When CePd6Cd in P4/mmm is calculated with DFT-r2SCAN, the Drude plasma frequency is 3.16 eV, the √⟨v_F²⟩ is 5.32 ×10⁵ m/s, the electrical resistivity times electron MFP is 28.1 ×10⁻¹⁶ Ω m², the minimum plasma frequency is 2.94 eV, the highest plasma frequency ω$_{p}$ in any direction is 3.27 eV and the ρ × λ (best axis) is 26.7 ×10⁻¹⁶ Ω m².
When Zr$_{4}$MoIn$_{3}$ in P4/mmm is calculated with DFT-r2SCAN, the Drude plasma frequency is 3.02 eV, the √⟨v_F²⟩ is 3.16 ×10⁵ m/s, the electrical resistivity times electron MFP is 21.6 ×10⁻¹⁶ Ω m², the minimum plasma frequency is 1.28 eV, the highest plasma frequency ω$_{p}$ in any direction is 3.59 eV and the ρ × λ (best axis) is 15.8 ×10⁻¹⁶ Ω m².
When La$_{3}$Cu$_{4}$Al$_{4}$ in I$\bar{4}$3m is calculated with DFT-r2SCAN, the Drude plasma frequency is 2.18 eV, the √⟨v_F²⟩ is 2.53 ×10⁵ m/s and the electrical resistivity times electron MFP is 27.9 ×10⁻¹⁶ Ω m².
We ran DFT-r2SCAN on MnFe$_{3}$B$_{4}$ in Pmm2 and found that its Drude plasma frequency is 4.58 eV, its √⟨v_F²⟩ is 3.95 ×10⁵ m/s, its electrical resistivity times electron MFP is 10.5 ×10⁻¹⁶ Ω m², its minimum plasma frequency is 3.91 eV, its highest plasma frequency ω$_{p}$ in any direction is 5.20 eV and its ρ × λ (best axis) is 7.87 ×10⁻¹⁶ Ω m².
When Sc$_{6}$RhZn$_{5}$ in Cmmm is calculated with DFT-r2SCAN, the Drude plasma frequency is 3.41 eV, the √⟨v_F²⟩ is 3.68 ×10⁵ m/s, the electrical resistivity times electron MFP is 16.3 ×10⁻¹⁶ Ω m², the minimum plasma frequency is 3.03 eV, the highest plasma frequency ω$_{p}$ in any direction is 3.79 eV and the ρ × λ (best axis) is 13.5 ×10⁻¹⁶ Ω m².
We ran DFT-r2SCAN on Zr$_{2}$PdZn in P4/mmm and found that its Drude plasma frequency is 4.38 eV, its √⟨v_F²⟩ is 4.17 ×10⁵ m/s, its electrical resistivity times electron MFP is 11.3 ×10⁻¹⁶ Ω m², its minimum plasma frequency is 4.19 eV, its highest plasma frequency ω$_{p}$ in any direction is 4.75 eV and its ρ × λ (best axis) is 9.24 ×10⁻¹⁶ Ω m².
We ran DFT-r2SCAN on Y$_{2}$ScPd in P4/mmm and found that its Drude plasma frequency is 3.43 eV, its √⟨v_F²⟩ is 3.89 ×10⁵ m/s, its electrical resistivity times electron MFP is 17.4 ×10⁻¹⁶ Ω m², its minimum plasma frequency is 2.78 eV, its highest plasma frequency ω$_{p}$ in any direction is 3.71 eV and its ρ × λ (best axis) is 15.3 ×10⁻¹⁶ Ω m².
We ran DFT-r2SCAN on ZrTiCu2Ge4 in P4mm and found that its Drude plasma frequency is 4.09 eV, its √⟨v_F²⟩ is 4.72 ×10⁵ m/s, its electrical resistivity times electron MFP is 14.9 ×10⁻¹⁶ Ω m², its minimum plasma frequency is 3.35 eV, its highest plasma frequency ω$_{p}$ in any direction is 4.42 eV and its ρ × λ (best axis) is 13.1 ×10⁻¹⁶ Ω m².
We ran DFT-r2SCAN on ZrP5 in P21/m and found that its Drude plasma frequency is 1.62 eV, its √⟨v_F²⟩ is 2.65 ×10⁵ m/s, its electrical resistivity times electron MFP is 59.1 ×10⁻¹⁶ Ω m², its minimum plasma frequency is 1.32 eV, its highest plasma frequency ω$_{p}$ in any direction is 1.86 eV and its ρ × λ (best axis) is 48.4 ×10⁻¹⁶ Ω m².
We ran DFT-r2SCAN on Y2PtAl in P21/m and found that its Drude plasma frequency is 2.97 eV, its √⟨v_F²⟩ is 3.47 ×10⁵ m/s, its electrical resistivity times electron MFP is 20.6 ×10⁻¹⁶ Ω m², its minimum plasma frequency is 2.20 eV, its highest plasma frequency ω$_{p}$ in any direction is 3.40 eV and its ρ × λ (best axis) is 15.8 ×10⁻¹⁶ Ω m².
When ZnIn$_{2}$Ga$_{3}$ in Cm is calculated with DFT-r2SCAN, the Drude plasma frequency is 8.24 eV, the √⟨v_F²⟩ is 13.0 ×10⁵ m/s, the electrical resistivity times electron MFP is 9.76 ×10⁻¹⁶ Ω m², the minimum plasma frequency is 6.72 eV, the highest plasma frequency ω$_{p}$ in any direction is 9.44 eV and the ρ × λ (best axis) is 7.84 ×10⁻¹⁶ Ω m².
We ran r2SCAN+rVV10 on Tl2MnSb2Se6 in C2/m and found that its Drude plasma frequency is 2.02 eV, its √⟨v_F²⟩ is 3.09 ×10⁵ m/s, its electrical resistivity times electron MFP is 40.0 ×10⁻¹⁶ Ω m², its minimum plasma frequency is 1.79 eV, its highest plasma frequency ω$_{p}$ in any direction is 2.21 eV and its ρ × λ (best axis) is 33.1 ×10⁻¹⁶ Ω m².
When SrPd2SnBi in P4/nmm is calculated with DFT-r2SCAN, the Drude plasma frequency is 4.84 eV, the √⟨v_F²⟩ is 6.69 ×10⁵ m/s, the electrical resistivity times electron MFP is 14.5 ×10⁻¹⁶ Ω m², the minimum plasma frequency is 3.93 eV, the highest plasma frequency ω$_{p}$ in any direction is 5.24 eV and the ρ × λ (best axis) is 12.6 ×10⁻¹⁶ Ω m².
When Pd$_{12}$Cu$_{3}$Ag in P4/mmm is calculated with DFT-r2SCAN, the Drude plasma frequency is 5.79 eV, the √⟨v_F²⟩ is 4.07 ×10⁵ m/s, the electrical resistivity times electron MFP is 7.44 ×10⁻¹⁶ Ω m², the minimum plasma frequency is 5.69 eV, the highest plasma frequency ω$_{p}$ in any direction is 5.85 eV and the ρ × λ (best axis) is 7.33 ×10⁻¹⁶ Ω m².
When Y$_{2}$ScRh$_{5}$Si$_{2}$ in P4/mbm is calculated with DFT-r2SCAN, the Drude plasma frequency is 3.88 eV, the √⟨v_F²⟩ is 6.11 ×10⁵ m/s, the electrical resistivity times electron MFP is 20.7 ×10⁻¹⁶ Ω m², the minimum plasma frequency is 1.52 eV, the highest plasma frequency ω$_{p}$ in any direction is 6.36 eV and the ρ × λ (best axis) is 8.02 ×10⁻¹⁶ Ω m².
When Sc$_{2}$NiOs$_{3}$ in R$\bar{3}$m is calculated with DFT-r2SCAN, the Drude plasma frequency is 3.94 eV, the √⟨v_F²⟩ is 4.37 ×10⁵ m/s, the electrical resistivity times electron MFP is 14.5 ×10⁻¹⁶ Ω m², the minimum plasma frequency is 2.12 eV, the highest plasma frequency ω$_{p}$ in any direction is 4.59 eV and the ρ × λ (best axis) is 11.0 ×10⁻¹⁶ Ω m².
We ran DFT-r2SCAN on Sc6Ni5Cu in Cmmm and found that its Drude plasma frequency is 5.57 eV, its √⟨v_F²⟩ is 5.33 ×10⁵ m/s, its electrical resistivity times electron MFP is 8.72 ×10⁻¹⁶ Ω m², its minimum plasma frequency is 5.47 eV, its highest plasma frequency ω$_{p}$ in any direction is 5.66 eV and its ρ × λ (best axis) is 8.44 ×10⁻¹⁶ Ω m².
When Hg$_{3}$Tl in Pm$\bar{3}$m is calculated with DFT-r2SCAN, the Drude plasma frequency is 6.64 eV, the √⟨v_F²⟩ is 12.6 ×10⁵ m/s and the electrical resistivity times electron MFP is 14.4 ×10⁻¹⁶ Ω m².
We ran DFT-r2SCAN on NiPd3Cu6 in P21/m and found that its Drude plasma frequency is 4.47 eV, its √⟨v_F²⟩ is 5.75 ×10⁵ m/s, its electrical resistivity times electron MFP is 15.0 ×10⁻¹⁶ Ω m², its minimum plasma frequency is 4.19 eV, its highest plasma frequency ω$_{p}$ in any direction is 4.78 eV and its ρ × λ (best axis) is 13.9 ×10⁻¹⁶ Ω m².
We ran DFT-r2SCAN on La$_{4}$Zn$_{3}$Si in P4/mmm and found that its Drude plasma frequency is 2.61 eV, its √⟨v_F²⟩ is 2.73 ×10⁵ m/s, its electrical resistivity times electron MFP is 22.3 ×10⁻¹⁶ Ω m², its minimum plasma frequency is 2.35 eV, its highest plasma frequency ω$_{p}$ in any direction is 2.73 eV and its ρ × λ (best axis) is 20.2 ×10⁻¹⁶ Ω m².
When Cu$_{3}$Ag in Imma is calculated with DFT-r2SCAN, the Drude plasma frequency is 8.63 eV, the √⟨v_F²⟩ is 11.5 ×10⁵ m/s, the electrical resistivity times electron MFP is 7.73 ×10⁻¹⁶ Ω m², the minimum plasma frequency is 8.60 eV, the highest plasma frequency ω$_{p}$ in any direction is 8.66 eV and the ρ × λ (best axis) is 7.67 ×10⁻¹⁶ Ω m².
We ran DFT-r2SCAN on Mg$_{2}$Pd$_{3}$Ga$_{2}$ in C2/m and found that its Drude plasma frequency is 5.77 eV, its √⟨v_F²⟩ is 8.69 ×10⁵ m/s, its electrical resistivity times electron MFP is 13.5 ×10⁻¹⁶ Ω m², its minimum plasma frequency is 4.92 eV, its highest plasma frequency ω$_{p}$ in any direction is 6.49 eV and its ρ × λ (best axis) is 11.1 ×10⁻¹⁶ Ω m².
We ran r2SCAN+rVV10 on Cu$_{2}$TeBr in P4mm and found that its Drude plasma frequency is 3.67 eV, its √⟨v_F²⟩ is 6.51 ×10⁵ m/s, its electrical resistivity times electron MFP is 24.2 ×10⁻¹⁶ Ω m², its minimum plasma frequency is 0.47 eV, its highest plasma frequency ω$_{p}$ in any direction is 4.48 eV and its ρ × λ (best axis) is 16.3 ×10⁻¹⁶ Ω m².
We ran DFT-r2SCAN on Sr$_{2}$Rh$_{4}$IrSn$_{3}$ in P$\bar{4}$m2 and found that its Drude plasma frequency is 2.97 eV, its √⟨v_F²⟩ is 3.47 ×10⁵ m/s, its electrical resistivity times electron MFP is 20.7 ×10⁻¹⁶ Ω m², its minimum plasma frequency is 2.75 eV, its highest plasma frequency ω$_{p}$ in any direction is 3.37 eV and its ρ × λ (best axis) is 14.0 ×10⁻¹⁶ Ω m².
We ran r2SCAN+rVV10 on VAsTe$_{4}$ in C2/m and found that its Drude plasma frequency is 2.87 eV, its √⟨v_F²⟩ is 5.47 ×10⁵ m/s, its electrical resistivity times electron MFP is 37.2 ×10⁻¹⁶ Ω m², its minimum plasma frequency is 1.23 eV, its highest plasma frequency ω$_{p}$ in any direction is 4.59 eV and its ρ × λ (best axis) is 16.0 ×10⁻¹⁶ Ω m².
When La4Ni2Pd in Cc is calculated with DFT-r2SCAN, the Drude plasma frequency is 1.53 eV, the √⟨v_F²⟩ is 1.77 ×10⁵ m/s, the electrical resistivity times electron MFP is 41.1 ×10⁻¹⁶ Ω m², the minimum plasma frequency is 1.28 eV, the highest plasma frequency ω$_{p}$ in any direction is 1.75 eV and the ρ × λ (best axis) is 33.2 ×10⁻¹⁶ Ω m².
When Y$_{4}$Ir$_{3}$Ag in R$\bar{3}$m is calculated with DFT-r2SCAN, the Drude plasma frequency is 4.50 eV, the √⟨v_F²⟩ is 5.86 ×10⁵ m/s, the electrical resistivity times electron MFP is 15.0 ×10⁻¹⁶ Ω m², the minimum plasma frequency is 4.49 eV, the highest plasma frequency ω$_{p}$ in any direction is 4.53 eV and the ρ × λ (best axis) is 14.6 ×10⁻¹⁶ Ω m².
We ran DFT-r2SCAN on YRh$_{3}$As$_{2}$ in C2/m and found that its Drude plasma frequency is 2.21 eV, its √⟨v_F²⟩ is 3.39 ×10⁵ m/s, its electrical resistivity times electron MFP is 37.1 ×10⁻¹⁶ Ω m², its minimum plasma frequency is 1.13 eV, its highest plasma frequency ω$_{p}$ in any direction is 2.69 eV and its ρ × λ (best axis) is 27.7 ×10⁻¹⁶ Ω m².
We ran DFT-r2SCAN on Ni$_{5}$Al$_{3}$Si$_{2}$ in Cmcm and found that its Drude plasma frequency is 4.65 eV, its √⟨v_F²⟩ is 5.60 ×10⁵ m/s, its electrical resistivity times electron MFP is 13.7 ×10⁻¹⁶ Ω m², its minimum plasma frequency is 3.05 eV, its highest plasma frequency ω$_{p}$ in any direction is 6.33 eV and its ρ × λ (best axis) is 8.36 ×10⁻¹⁶ Ω m².
When Li$_{15}$Au$_{4}$ in I$\bar{4}$3d is calculated with DFT-r2SCAN, the Drude plasma frequency is 3.19 eV, the √⟨v_F²⟩ is 4.60 ×10⁵ m/s and the electrical resistivity times electron MFP is 24.0 ×10⁻¹⁶ Ω m².
We ran DFT-r2SCAN on Fe$_{2}$Ge in P$\bar{6}$2m and found that its Drude plasma frequency is 3.31 eV, its √⟨v_F²⟩ is 3.57 ×10⁵ m/s, its electrical resistivity times electron MFP is 23.4 ×10⁻¹⁶ Ω m², its minimum plasma frequency is 3.08 eV, its highest plasma frequency ω$_{p}$ in any direction is 3.73 eV and its ρ × λ (best axis) is 17.5 ×10⁻¹⁶ Ω m².
We ran DFT-r2SCAN on La$_{2}$PtZn$_{2}$ in C2/m and found that its Drude plasma frequency is 3.21 eV, its √⟨v_F²⟩ is 3.40 ×10⁵ m/s, its electrical resistivity times electron MFP is 17.7 ×10⁻¹⁶ Ω m², its minimum plasma frequency is 2.59 eV, its highest plasma frequency ω$_{p}$ in any direction is 3.64 eV and its ρ × λ (best axis) is 14.1 ×10⁻¹⁶ Ω m².